Computed values

Q: What does DFT-r2SCAN give for WV3N4 (space group Pmm2)?
A: The unit cell volume is 71.49 Å³, the number of formula units Z is 1 and the volume per atom is 8.937 Å³.

Q: What does r2SCAN+rVV10 give for Ba8Rh2N (space group C2/m)?
A: The unit cell volume (22 atoms) is 909.7 Å³.

Task: estimate the MACE-MPA-0 (machine-learned potential) result for Rh6PtNi (space group P-6m2).
Answer: unit cell volume (8 atoms) 112.1 Å³

Task: estimate the DFT-PBE result for Pb4Sn2S4TeSe (space group Amm2).
Answer: unit cell volume 710.6 Å³ and number of formula units Z 2

Q: What does DFT-r2SCAN give for Ti4Ru3Cu3 (space group R-3m)?
A: The unit cell volume (hexagonal axes, 30 atoms) is 435.9 Å³.

Q: What does r2SCAN+rVV10 give for Hf4PbC3 (space group P63/mmc)?
A: The unit cell volume is 240.5 Å³ and the number of formula units Z is 2.

Task: estimate the SevenNet-0+D3(BJ) (machine-learned potential) result for In2AlGaPAs3 (space group Cm).
Answer: unit cell volume 395.3 Å³ and number of formula units Z 2

Task: estimate the DFT-r2SCAN result for γ-Zn3(PO4)2 (space group P21/c).
Answer: unit cell volume 319.0 Å³, number of atoms in the cell 26 and volume per atom 12.27 Å³

Q: What does DFT-HSE06 give for Ca7SnGe12O32 (space group Cm)?
A: The unit cell volume (Z = 2) is 1237 Å³ and the volume per atom is 11.89 Å³.

Task: estimate the N12 result for NdTeSe2O (space group P4/nmm).
Answer: unit cell volume (Z = 2) 226.1 Å³

Q: What does DFT-r2SCAN give for Sc4N3S (space group P63/mmc)?
A: The unit cell volume (16 atoms) is 205.1 Å³ and the volume per atom is 12.82 Å³.

Q: What does r2SCAN+D4 give for Xe (space group Fm-3m)?
A: The unit cell volume (4 atoms) is 248.8 Å³.

Q: What does revTPSS give for BaRuZnGe2 (space group I-4m2)?
A: The unit cell volume is 210.8 Å³ and the number of atoms in the cell is 10.

Q: What does optB86b-vdW give for PbBi2O4 (space group P21)?
A: The unit cell volume (56 atoms) is 1021 Å³.

Q: What does r2SCAN+D3(BJ) give for CsCuAs (space group C2/m)?
A: The unit cell volume (Z = 4) is 364.9 Å³ and the volume per atom is 30.41 Å³.

Task: estimate the DFT-PBEsol result for B2AsSb (space group P-4m2).
Answer: unit cell volume 62.75 Å³ and number of atoms in the cell 4

Task: estimate the SevenNet-0 (machine-learned potential) result for Hf2VWC4 (space group C2/m).
Answer: unit cell volume (Z = 2) 177.3 Å³ and volume per atom 11.08 Å³

Q: What does BLYP give for Pb5STeSe3 (space group Imm2)?
A: The unit cell volume is 675.4 Å³ and the number of atoms in the cell is 20.

Q: What does DFT-r2SCAN give for Cd2Nb2S7 (space group C2/m)?
A: The unit cell volume is 586.3 Å³ and the number of formula units Z is 2.

Task: estimate the DFT-PBEsol result for AuAg2Sn2 (space group Aea2).
Answer: unit cell volume 426.3 Å³ and number of formula units Z 4

Q: What does r2SCAN+rVV10 give for AuZn2Bi (space group Cm)?
A: The unit cell volume (160 atoms) is 3222 Å³.

Q: What does DFT-HSE06 give for defect chalcopyrite ZnIn2Te4?
A: The unit cell volume is 481.7 Å³ and the number of formula units Z is 2.

Task: estimate the DFT (LDA) result for HI (space group Pnma).
Answer: unit cell volume (8 atoms) 190.9 Å³ and volume per atom 23.87 Å³

Task: estimate the DFT-r2SCAN result for RbBaFe3O6 (space group C2221).
Answer: unit cell volume 813.1 Å³, number of atoms in the cell 44 and volume per atom 18.48 Å³

Q: What does DFT (LDA) give for Mg3N2 (space group R-3c)?
A: The unit cell volume (hexagonal axes) is 348.9 Å³ and the number of atoms in the cell is 30.

Q: What does DFT-HSE06 give for Mg4Ge2SnSiN8 (space group C2)?
A: The unit cell volume (32 atoms) is 380.6 Å³ and the volume per atom is 11.89 Å³.

Task: estimate the revPBE result for Al3InN4 (space group Cmmm).
Answer: unit cell volume 156.8 Å³, number of formula units Z 2 and volume per atom 9.797 Å³

Task: estimate the rev-vdW-DF2 result for IrSi3 (space group P63mc).
Answer: unit cell volume 125.8 Å³ and number of atoms in the cell 8

Task: estimate the DFT-PBEsol result for Ba3NP (space group Pm-3m).
Answer: unit cell volume (5 atoms) 154.3 Å³

Q: What does r2SCAN+rVV10 give for Cu9Sn6Sb2 (space group P-3m1)?
A: The unit cell volume (17 atoms) is 313.3 Å³ and the volume per atom is 18.43 Å³.

Task: estimate the DFT-r2SCAN result for HfSi2N4 (space group Cmce).
Answer: unit cell volume (28 atoms) 299.3 Å³ and volume per atom 10.69 Å³

Q: What does DFT-r2SCAN give for Sc4Pt6Ga7 (space group Im-3m)?
A: The unit cell volume is 570.2 Å³ and the number of formula units Z is 2.